Computed values

crystal & space group & case & functional & result \\
\hline
ordered Zn0.4Cd0.6Te & I-4m2, no. 119 & - & vdW-DF2 & lowest zone-centre optic mode frequency (negative when imaginary) 30.67 1/cm \\
MoV2C2 & R-3m, no. 166 & - & r²SCAN & lowest zone-centre optic mode frequency (negative when imaginary) 164.5 1/cm \\
AuAgCl6 & R-3, no. 148 & -0.5% biaxial strain in the (0001) plane & GGA-PBEsol & lowest zone-centre optic mode frequency (negative when imaginary) 57.21 1/cm \\
Rb2NaP & P63/mmc, no. 194 & -1.5% biaxial strain in the (0001) plane & HSE06 & lowest zone-centre optic mode frequency (negative when imaginary) 44.51 1/cm \\
MoSe3 & P21/c, no. 14 & - & GGA-PBEsol & lowest zone-centre optic mode frequency (negative when imaginary) 28.32 1/cm \\
Sc2TaRu3Si3 & Amm2, no. 38 & - & GGA-PBEsol & lowest zone-centre optic mode frequency (negative when imaginary) 101.5 1/cm \\
ordered CaS0.8Se0.2 & C2/m, no. 12 & - & LDA & lowest zone-centre optic mode frequency (negative when imaginary) 107.7 1/cm \\
ordered TiS1.25Se0.75 & Pm, no. 6 & - & r2SCAN+rVV10 & lowest zone-centre optic mode frequency (negative when imaginary) -56.43 1/cm \\
L12 TiIr3 & Pm-3m, no. 221 & - & vdW-DF2 & lowest zone-centre optic mode frequency (negative when imaginary) 112.7 1/cm \\
Zn2Ga2Sn2BiSb5 & C2, no. 5 & - & GGA-PBEsol & lowest zone-centre optic mode frequency (negative when imaginary) 33.60 1/cm \\
ZrNb2ReS8 & P3m1 & - & rVV10 & lowest zone-centre optic mode frequency (negative when imaginary) 14.43 1/cm \\
SrSiF6 & R-3, no. 148 & - & r²SCAN & lowest zone-centre optic mode frequency (negative when imaginary) -30.76 1/cm; direction-averaged optical dielectric constant 1.740; n∞ (orientational average) 1.319; signed birefringence (nε − nω) 0.000 \\
Ti3GaC2 & P63/mmc, no. 194 & - & HSE06 & lowest zone-centre optic mode frequency (negative when imaginary) 79.23 1/cm \\
Hf2PtSe3STe2 & Cm, no. 8 & +3% biaxial strain in the (001) plane, other dimensions held & rVV10 & lowest zone-centre optic mode frequency (negative when imaginary) 41.35 1/cm \\
ordered Sr0.5Ca1.5Ga & P4mm, no. 99 & - & GGA-PBEsol & lowest zone-centre optic mode frequency (negative when imaginary) 48.27 1/cm; e-ph resistivity at room temperature (I ∥ ab) 33.28 μΩ-cm; c-axis resistivity due to electron-phonon scattering at room temperature 39.00 μΩ-cm; electron-phonon mass enhancement parameter λ 0.454; conduction-electron mean free path at room temperature 6.443 nm \\
Al4NP2Sb & P-4m2, no. 115 & -0.8% biaxial strain in the (110) plane & MACE-MPA-0 (machine-learned potential) & lowest zone-centre optic mode frequency (negative when imaginary) 68.03 1/cm \\
Li2CdSiSe4 & I-4, no. 82 & -0.8% uniaxial strain along [100] & PET-OMat-S (machine-learned potential) & lowest zone-centre optic mode frequency (negative when imaginary) 58.97 1/cm \\
NbRhCu4 & F-43m, no. 216 & at 9 GPa & HSE12 & lowest zone-centre optic mode frequency (negative when imaginary) 94.43 1/cm \\
NaBa4AuC2O10 & I-42m & at 12 GPa & r²SCAN & lowest zone-centre optic mode frequency (negative when imaginary) 43.46 1/cm; direction-averaged optical dielectric constant 3.610; n∞ (orientational average) 1.900; signed birefringence (nε − nω) -0.026 \\
GaAlNSb & P3m1 & - & HSE06 & lowest zone-centre optic mode frequency (negative when imaginary) -34.78 1/cm \\
Zr5Ru3 & P4/mmm, no. 123 & - & GGA-PBEsol & lowest zone-centre optic mode frequency (negative when imaginary) 63.26 1/cm \\
YScAl2N4 & P2/m, no. 10 & - & PET-MAD-S 1.6 (machine-learned potential) & lowest zone-centre optic mode frequency (negative when imaginary) 139.4 1/cm \\
LaNi2Al3 & P6/mmm & - & HSE06 & lowest zone-centre optic mode frequency (negative when imaginary) 120.5 1/cm \\
KHSe & R3m, no. 160 & - & HSE06 & lowest zone-centre optic mode frequency (negative when imaginary) 80.78 1/cm \\
CaYIrRh3 & R3m, no. 160 & - & CHGNet 0.3.0 (machine-learned potential) & lowest zone-centre optic mode frequency (negative when imaginary) 62.44 1/cm \\
Ba2SrCaO4 & P2/m, no. 10 & +5.4% shear strain between [100] and [010] & r²SCAN & lowest zone-centre optic mode frequency (negative when imaginary) 38.14 1/cm; direction-averaged optical dielectric constant 3.790; n∞ (orientational average) 1.947 \\
C48H20I4 & P-1, no. 2 & - & rVV10 & lowest zone-centre optic mode frequency (negative when imaginary) 19.57 1/cm \\
Ca2SbI & P3m1, no. 156 & - & PET-OMat-S+D3(BJ) (machine-learned potential) & lowest zone-centre optic mode frequency (negative when imaginary) 49.55 1/cm \\
Y6P3As2Bi & C2/m & - & PET-OMat-S (machine-learned potential) & lowest zone-centre optic mode frequency (negative when imaginary) 65.22 1/cm \\
NbMoGe4 & C2/m, no. 12 & - & GGA-PBEsol & lowest zone-centre optic mode frequency (negative when imaginary) 147.1 1/cm \\
Cd2Hg3STe4 & Cm, no. 8 & -0.8% uniaxial strain along [010] & PET-MAD-S 1.6+D3(BJ) (machine-learned potential) & lowest zone-centre optic mode frequency (negative when imaginary) 18.06 1/cm \\
YPd2Ge2 & P4/nmm, no. 129 & - & PET-OMat-S (machine-learned potential) & lowest zone-centre optic mode frequency (negative when imaginary) 41.57 1/cm \\